{"compound": "PdSeO₃ (palladium(II) selenite)", "system": "isolated sheet, strained +3% along both in-plane axes", "method": "DFT (LDA)", "remark": "doubtful: it includes the strain energy of another functional's geometry", "ΔE vs. the undeformed cell [meV atom⁻¹]": 6.260}